Simulation summary

Cu2RhO2(SeO4) (C2/c) by r2SCAN+U => g(E_F) 0.41 per eV per atom
PdNb2S6 (C2/m) by rVV10 => lowest zone-centre optic mode frequency (negative when imaginary) 77.00 cm^-1
PtHg2 (110) surface (P4/mmm), half a layer of Hg termination above Pt by r2SCAN => shift of the outer Hg atoms toward the vacuum, relative to the slab midplane 0.49 angstrom
Ti4ZnCoN2 (Amm2), +2.4% biaxial strain in the (010) plane, other dimensions held by r2SCAN => lowest zone-centre optic mode frequency (negative when imaginary) -57.23 cm^-1
MgIn2Ga6 (P6/mmm) by r2SCAN => ε_2 at 3 eV excluding the intraband (Drude) term 4.2, ε_2 at 5 eV excluding the intraband (Drude) term 1.5
copper monoxide (P2_1/c), on the lattice of AgO by r2SCAN => density of states N(E) averaged over approximately E_F ± 0.4 eV 0.824 states/eV per atom
BaAgIrF6 (P312), 193Ir Mössbauer spectrum by r2SCAN => Ir isomer shift δ (vs. Ir metal) -3.16 mm/s
Cs3Rb3MnCl8 (R-3m) by HSE06 => size of the largest magnetic moment inside any manganese atomic sphere 4.56 Bohr magnetons
BeHg3Se3Te (Amm2) by HSE06 => calculated bandgap energy 0.32 eV
ZnO (F-43m) by HSE06 => calculated width of the largest electronic gap close to E_F 2.385 eV, calculated ε(lowest unoccupied) − ε(highest occupied) 2.385 eV [expt.: band gap 3.27 eV (zinc blende)]
RuB2(100) on an InS(010) substrate, fit 2 by r2SCAN+rVV10 (remark: this method failed a lab check: work of separation) => ideal work of separation 2.29 J/m^2
Ag10Si3S11 (P-1), substitutional Cr on the Ag site (CrAg), site 2i at 0.01 0.27 0.31 by DD-RSH-CAM => (+/0) CTL below the CBM 0.55 eV
Zr3Rh7Si4 (001) surface (C2/m), Si termination above RhSi and, on the other side, Rh termination above Zr by r2SCAN => mean E_surf 2.16 J/m^2, directionally averaged mean tensile surface stress f 0.5 N/m
AuInSe2 (I-42m), CB electrons by r2SCAN + spin-orbit coupling => Seebeck coefficient (1e+18 cm⁻³ doping, 900 K) -594 uV/K, Seebeck coefficient (1e+19 cm⁻³ doping, 900 K) -399 uV/K, Seebeck coefficient (1e+20 cm⁻³ doping, 900 K) -225 uV/K, Seebeck coefficient (1e+21 cm⁻³ doping, 900 K) -93 uV/K
Li3B7O12 (P-1), p-type conduction by HSE06 + spin-orbit coupling (remark: The holes are so heavy that they may hop rather than move in bands, which the calculation assumes) => Seebeck coefficient (1e+18 cm⁻³ doping, 600 K) 750 uV/K, Seebeck coefficient (1e+19 cm⁻³ doping, 600 K) 552 uV/K, Seebeck coefficient (1e+20 cm⁻³ doping, 600 K) 353 uV/K, Seebeck coefficient (1e+21 cm⁻³ doping, 600 K) 149 uV/K
C14H20AuNS (P-1) by r2SCAN+rVV10 => average volume per atom 9.2 Å³ per atom
glassy Si:H (42 at.% H, 1.881 g/cm3) by r2SCAN+rVV10 (remark: a learned potential made the glass; this method failed its lab check; its conductivities tend to be low) => Allen-Feldman thermal conductivity at 300 K 0.470 W/mK, D_th at 300 K 0.275 mm²/s
PdSn (Pnma) by WC => density of states N(E) averaged over approximately E_F ± 0.2 eV 0.239 states/eV per atom
C40 moly disilicide, at 300 K by r2SCAN => κ_ph 19 W/mK, lattice thermal conductivity κ_pure of isotopically pure material 21 W/mK, κ_L at 100 nm grain size 12 W/mK, phononic thermal diffusivity 7.3 mm²/s, constant-volume heat capacity 2.63 MJ/(m³ K), heat-capacity-weighted anharmonic phonon linewidth as a percentage of frequency 0.44 [expt.: MoSi2 (I4/mmm): thermal conductivity 55.4 W/(m K) (ceramic, 298 K, typical value)]
YRh3B2 (P6/mmm) by r2SCAN => superconducting gap Δ 0.62 meV, relative width of the superconducting gap distribution 95 %, London magnetic penetration depth 53 nm, superconducting coherence length 110 nm, phonon-enhanced Sommerfeld coefficient 8.8 mJ/(K² mol of formula units), electronic density of states N(E_F) for both spin directions 0.36 per eV per atom
rock salt lanthanum monoxide by r2SCAN => mean La Bader volume 21.0 Å³, mean O Bader volume 13.1 Å³
YNbRu2 (P4/mmm) by r2SCAN (remark: metallic, and in good metals electrons carry most of the heat) => ratio of bulk to shear moduli (K/G) 2.42, longitudinal sound velocity 5.36 km/s, shear sound velocity 2.77 km/s, average sound velocity 3.10 km/s, Debye temperature T_D 354 K, κ_min 0.89 W/mK
BaPd2Sb2 (P4/nmm) by r2SCAN => intraband plasma frequency 3.98 eV, root-mean-square Fermi velocity 5.19 ×10⁵ m/s, ρ·λ 18.1 ×10⁻¹⁶ Ω m², ω_p,min 1.69 eV, ω_p,max 4.72 eV, resistivity–mean free path product along the best axis 13.2 ×10⁻¹⁶ Ω m²
CuH8C10O4F6 (P-1) by r2SCAN+rVV10 => Cu 3d PDOS per atom integrated over occupied states 9.2, occupied Cu 3d band center relative to the valence band maximum -2.35 eV, H 1s PDOS per atom integrated over occupied states 0.6, occupied H 1s band center relative to the valence band maximum -5.26 eV, C 2p PDOS per atom integrated over occupied states 2.3, occupied C 2p band center relative to the valence band maximum -5.63 eV